First-principles data

Compound  Space group  Theory  Remark  Result
NbWCSi  R3m, #160  MACE-MPA-0 (machine-learned potential)  -  unit cell volume (hexagonal axes) 160.8 Å³; number of formula units Z 3
antimonyl bromide  P4/nmm, #129  PET-OMAD-S+D3(BJ) (machine-learned potential)  doubtful: it relaxed to a cell whose proportions differ from the given one's by over 8%  volume of the unit cell 110.8 Å³; number of formula units Z 2
spinel CdIn2O4  Fd-3m  CHGNet 0.3.0 (machine-learned potential)  -  unit cell volume (56 atoms) 810.7 Å³
CuInOS  R-3m, #166  r2SCAN meta-GGA  -  unit cell volume (hexagonal axes, Z = 6) 350.4 Å³
Ti6O  Cmmm, #65  MACE-MPA-0 (machine-learned potential)  -  unit-cell volume (Z = 2) 208.3 Å³
W2CoRh  P1  MACE-MPA-0 (machine-learned potential)  -  cell volume 167.8 Å³; number of formula units Z 3; volume per atom 13.99 Å³
Sr4GeSI2  P2/m, #10  HSE06 hybrid DFT  -  cell volume (Z = 1) 286.7 Å³
Bi2Hg4Rb3  C2/m, #12  r2SCAN+rVV10  -  unit-cell volume (Z = 2) 657.2 Å³
GePb2Te3  P-3m1, #164  DFT-LDA  -  unit-cell volume (Z = 1) 178.1 Å³
GaCu4La2Ge3  P-4m2, #115  r2SCAN meta-GGA  -  unit cell volume (10 atoms) 180.4 Å³
ZrSiC2  P3m1  PET-MAD-S 1.6 (machine-learned potential)  -  unit cell volume 53.79 Å³; number of formula units Z 1; volume per atom 13.45 Å³
Ti4Nb3Mo4  C2/m  r2SCAN meta-GGA  -  unit-cell volume (22 atoms) 364.1 Å³